Calculated properties

primitive tetragonal YRh4B4 was studied in DFT-r2SCAN, where its R at λ = 450 nm equals 53 %, its R at λ = 550 nm equals 51 %, its R at λ = 633 nm equals 53 % and its R at λ = 650 nm equals 54 %.
Nd2Ni12P7 (space group P-6) was studied in DFT-r2SCAN, where its R at λ = 450 nm equals 41 %, its R at λ = 550 nm equals 46 %, its R at λ = 633 nm equals 50 % and its R at λ = 650 nm equals 50 %.
Within DFT-r2SCAN, Ni3Zn2Si (space group Cmmm) is found to have a R at λ = 450 nm of 38 %, a R at λ = 550 nm of 46 %, a R at λ = 633 nm of 53 % and a R at λ = 650 nm of 54 %.
La3Au2In3 (space group P-62m) was studied in DFT-r2SCAN, where its R at λ = 450 nm equals 46 %, its R at λ = 550 nm equals 56 %, its R at λ = 633 nm equals 62 % and its R at λ = 650 nm equals 62 %.
ScMgAl2 (space group P4/mmm) was studied in DFT-r2SCAN, where its R at λ = 450 nm equals 58 %, its R at λ = 550 nm equals 59 %, its R at λ = 633 nm equals 60 % and its R at λ = 650 nm equals 60 %.
Within DFT-r2SCAN, LaAuZn2 (space group Amm2) is found to have a R at λ = 450 nm of 59 %, a R at λ = 550 nm of 60 %, a R at λ = 633 nm of 62 % and a R at λ = 650 nm of 62 %.
Within DFT-r2SCAN, Sc2MgTi (space group P4/mmm) is found to have a R at λ = 450 nm of 52 %, a R at λ = 550 nm of 56 %, a R at λ = 633 nm of 58 % and a R at λ = 650 nm of 57 %.
Ti4PdSi (space group P4/mcc) was studied in DFT-r2SCAN, where its R at λ = 450 nm equals 50 %, its R at λ = 550 nm equals 50 %, its R at λ = 633 nm equals 56 % and its R at λ = 650 nm equals 57 %.
Within r2SCAN+rVV10, Bi2AsS (space group R-3m) is found to have a R at λ = 450 nm of 81 %, a R at λ = 550 nm of 80 %, a R at λ = 633 nm of 77 % and a R at λ = 650 nm of 76 %.
Mg3Rh4Si (space group I4/mmm) was studied in DFT-r2SCAN, where its R at λ = 450 nm equals 50 %, its R at λ = 550 nm equals 54 %, its R at λ = 633 nm equals 55 % and its R at λ = 650 nm equals 55 %.
YPdGe2 (space group Immm) was studied in DFT-r2SCAN, where its R at λ = 450 nm equals 49 %, its R at λ = 550 nm equals 51 %, its R at λ = 633 nm equals 53 % and its R at λ = 650 nm equals 53 %.
Mg2Zn3Ga3 (space group Pmmm) was studied in DFT-r2SCAN, where its R at λ = 450 nm equals 87 %, its R at λ = 550 nm equals 86 %, its R at λ = 633 nm equals 85 % and its R at λ = 650 nm equals 85 %.
Sc3O2N (space group Immm) was studied in DFT-r2SCAN, where its R at λ = 450 nm equals 55 %, its R at λ = 550 nm equals 81 %, its R at λ = 633 nm equals 87 % and its R at λ = 650 nm equals 87 %.
Within DFT-r2SCAN, Zr3ZnAl3Ge2 (space group P-62m) is found to have a R at λ = 450 nm of 55 %, a R at λ = 550 nm of 52 %, a R at λ = 633 nm of 52 % and a R at λ = 650 nm of 51 %.
YSc2RhGa3Ge2 (space group Amm2) was studied in DFT-r2SCAN, where its R at λ = 450 nm equals 55 %, its R at λ = 550 nm equals 49 %, its R at λ = 633 nm equals 50 % and its R at λ = 650 nm equals 51 %.
Sc2AlSi (space group Amm2) was studied in DFT-r2SCAN, where its R at λ = 450 nm equals 46 %, its R at λ = 550 nm equals 45 %, its R at λ = 633 nm equals 49 % and its R at λ = 650 nm equals 50 %.